- orthorhombic YNiGe (yttrium nickel germanide) (Pnma), (001) surface, Y termination above NiGe: r²SCAN surface energy σ 1.87 J/m²